We ran r2SCAN shifted to the HSE06 gap on Rb$_3$KAu$_2$H$_6$ in P$\bar{3}$m1 and found that its refractive index at long wavelengths is 1.83, its electronic permittivity is 3.36, its refractive index at 589 nm is 1.92, its birefringence at long wavelengths is 0.117, its birefringence at 589 nm is 0.145 and its Abbe number is 11.
When PbSb2O6 in P-31m (at 600 K) is calculated with r2SCAN, the median speed (heat carriers along the worst direction) is 1.4 km/s and the median lifetime (heat carriers along the worst direction) is 4.2 ps.
We ran r2SCAN+rVV10 on PbBrI in P2$_1$/m (+2% biaxial (100) strain at constant perpendicular cell length) (remark: without LO-TO splitting) and found that its top optical phonon is 117 cm⁻¹.
We ran HSE06 on a chlorine atom occupying an oxygen lattice site (Cl$_{O}$) (next to 1 Ni and 2 W) in NiWO$_4$ in P2/c (1 out of 16) (remark: not the ground state) and found that its substitution energy is 3.37 eV.
We ran r2SCAN on Zr$_4$N in Cmce and found that its volume is 19.5 Å³ per atom.
We ran r2SCAN+D3(BJ)-ATM on a two-dimensional (2D) nanosheet of MoReS$_3$Te in Pmn2$_1$ (2L) and found that its cleavage energy is 0.37 J/m².
We ran r2SCAN on LiAgGa$_2$S$_4$ in I$\bar{4}$2m (remark: doubtful) and found that its hole mass (harmonic mean over directions) is 0.969 m_e.
We ran r2SCAN with HSE06's shift on amorphous silicon calcium oxide (Ca/(Si+Ca) = 0.44) (remark: a learned potential made the glass) and found that its calculated Tauc gap is 6.341 eV and its refractive index at 633 nm is 1.601.
We ran r2SCAN+rVV10 on Sr$_3$SbN in P6$_3$/mmc (evaluated at temperature T = 600 K) and found that its cubic forces at classical thermal displacements percent of harmonic is 21, its four phonon percent of heat carrying phonons scattering is 22 and its tunnelling percent of conductivity is 12.
When a random substitutional alloy of Zn$_x$Mn$_{1-x}$V$_2$O$_4$ (x = 0.25) in I4$_1$/a is calculated with r2SCAN+U, the mean nearest neighbour distances (Zn–O) is 1.98 Å and the mean nearest neighbour distances (Mn–O) is 2.03 Å.
When Ca$_2$CuAlO$_5$ in Ima2 (evaluated at temperature T = 300 K) is calculated with r2SCAN, the lattice thermal conductivity is 4.3 W/(m K), the isotopically pure lattice thermal conductivity is 4.3 W/(m K), the lattice thermal conductivity in 100 nm grains is 3.4 W/(m K), the lattice thermal diffusivity is 1.6 mm²/s, the isochoric heat capacity is 2.75 MJ/(m³ K) and the heat capacity weighted anharmonic linewidth percent of frequency is 2.6.
We ran r2SCAN+rVV10 on AgMg$_2$AlS$_4$ in Cmmm and found that its shear modulus is 47.8 GPa and its Young's modulus is 121 GPa.
We ran r2SCAN+rVV10 on the rhombohedral MnTiO$_3$(10$\bar{1}$4)/rhombohedral BaTiF$_6$(01$\bar{1}$2) interface and found that its work of separation is 1.06 J/m², its shortest distance across is 1.92 Å and its interface dipole is 0.39 eV.
We ran r2SCAN on YRu$_4$P$_{12}$ in Im$\bar{3}$ and found that its superconducting temperature at other mu star (0.10) is 7.1 K and its superconducting temperature at other mu star (0.16) is 3.3 K.
When bcc Fe in Im$\bar{3}$m (start: r²SCAN) is calculated with G0W0@r2SCAN, the quasiparticle weight Z at the Fermi level by G0W0 from r2SCAN is 0.64, the narrowing of the bands at the Fermi level by G0W0 from r2SCAN is 12 % and the occupied bandwidth by G0W0 from r2SCAN is 9.04 eV.
When Nb$_7$Se$_{12}$ in C2/m is calculated with HSE06, the calculated band gap is 0.00 eV.
When Ca3Ag6Sn5Si in Fmm2 is calculated with PET-MAD-S 1.6 (machine-learned potential), the energy of formation is -0.29 eV per atom.
When Y$_2$Ni$_3$AlGe$_4$ in P$\bar{4}$m2 is calculated with r2SCAN, the mean Bader charge (Y) is 1.72 e, the mean Bader charge (Ni) is -0.58 e, the mean Bader charge (Al) is 1.73 e and the mean Bader charge (Ge) is -0.86 e.
When ZnGeO$_3$ in R32 is calculated with HSE06, the calculated band gap is 3.69 eV.
We ran PBEsol on MgZr4InC2 in P-6m2 and found that its lowest optical phonon at the zone centre (negative if imaginary) is 41.42 cm⁻¹.
We ran HSE06 on TiAu$_8$Zn$_2$ in C2/m and found that its calculated band gap is 0.00 eV.
When AgInTeSe in Cc is calculated with r2SCAN + SOC (remark: The undoped crystal's own electrons and holes change the coefficient by 10 μV/K or more up to 10¹⁸ per cm³ at 600 K and up to 10¹⁹ at 900 K, and the second set's often at heavier doping and lower temperature too. Those values, of which some even have their sign reversed, hang on the gap, and on giving electrons and holes the same relaxation time. r2SCAN usually makes a gap too narrow. HSE06 gives these bands a gap of 0.81 eV), the undoped conductivity over relaxation time (300 K) is 0.00053 ×10¹⁸ per Ω m s, the undoped conductivity over relaxation time (600 K) is 0.066 ×10¹⁸ per Ω m s and the undoped conductivity over relaxation time (900 K) is 0.42 ×10¹⁸ per Ω m s.
We ran r2SCAN on CaY$_2$Zn$_9$ in R$\bar{3}$m and found that its field gradient Vzz (Ca) is 0.68 ×10²¹ V/m², its field gradient's asymmetry (Ca) is 0.00, its quadrupole coupling size (Ca) is 0.667 MHz, its highest NQR line (Ca) is 0.143 MHz, its field gradient Vzz (Y) is 0.79 ×10²¹ V/m² and its field gradient's asymmetry (Y) is 0.00.
We ran r2SCAN on LuAlO$_3$ in Imma and found that its strongest infrared line is 402 cm-1, its strongest infrared line's intensity is 815 km/mol, its total infrared intensity is 4020 km/mol and its highest polar longitudinal frequency is 810 cm-1.
We ran r2SCAN+U on CdMoSbO$_6$ in P4$_2$nm and found that its energy above hull is 68 meV/atom, its density is 6.47 g/cm³ and its formation energy with spin-orbit coupling is -1.703 eV/atom.
We ran PET-OMAD-S (machine-learned potential) on NaLaRuH$_6$ in F$\bar{4}$3m and found that its shear modulus (Hill average) is 26.12 GPa, its Young's modulus (Hill average) is 67.69 GPa, its elastic constant C11 is 93.52 GPa, its elastic constant C12 is 36.11 GPa, its elastic constant C44 is 24.52 GPa and its Poisson's ratio (Hill average) is 0.296.
We ran r2SCAN on Pd$_8$PtGe$_2$ in C2/m and found that its field gradient Vzz (Ge) is 5.45 ×10²¹ V/m², its field gradient's asymmetry (Ge) is 0.54, its quadrupole coupling size (Ge) is 25.8 MHz and its highest NQR line (Ge) is 4.20 MHz.
When Mg on Li's site in LiMg2RuH7 in P63/mmc is calculated with r2SCAN with HSE06 band edges, the transition level above valence band (+1/0) is 4.50 eV and the transition level below conduction band (+1/0) is 0.05 eV.
We ran r2SCAN on Gd2GeO5 in Pnma (at 600 K) and found that its lattice thermal conductivity is 3.4 W/(m K), its isotopically pure lattice thermal conductivity is 3.4 W/(m K), its lattice thermal conductivity in 100 nm grains is 2.4 W/(m K), its lattice thermal diffusivity is 1.2 mm²/s, its isochoric heat capacity is 2.84 MJ/(m³ K) and its heat capacity weighted anharmonic linewidth percent of frequency is 5.6.
We ran r2SCAN on the (100) surface of CaGaN in P4/nmm (top layer CaGaN, then CaGaN) and found that its tensile surface stress averaged over directions is 0.1 N/m.
We ran r2SCAN on CrVO4-type InPO$_4$ in Cmcm and found that its shear modulus is 58 GPa and its Young's modulus is 146 GPa.
We ran r2SCAN on Gd2Hf2O7 in C2/m and found that its bulk modulus is 112 GPa.